With r²SCAN+rVV10, we obtain for Sr5Sb3F in I4/mcm an energy above hull of 0.0 meV/atom, a cohesive energy of 3.90 eV/atom, a density of 4.69 g/cm³ and a formation energy with spin-orbit coupling of -1.790 eV/atom.
Calculations on C16H12N2NiO5 in P-1 with r²SCAN+rVV10 yield an energy above hull of 184 meV/atom, a cohesive energy of 5.31 eV/atom and a density of 1.70 g/cm³.